Computed values

Ba$_{2}$SO$_{5}$ [C2/m] / PW91 / volume of the unit cell: 585.4 Å³ / number of formula units Z: 4
LiFe$_{2}$F$_{6}$ [P4$_{2}$/mnm] / DFT (PBE) / unit cell volume: 206.6 Å³ / number of atoms in the cell: 18
Ga$_{2}$Ge$_{2}$AsTe [R$\bar{3}$m] / r²SCAN+rVV10 / volume of the conventional unit cell (hexagonal axes): 905.4 Å³ / number of atoms in the cell: 36
Ga$_{3}$PAs$_{2}$ [I$\bar{4}$m2] / r²SCAN+D3(BJ) / cell volume: 261.5 Å³ / number of atoms in the cell: 12 / volume per atom: 21.79 Å³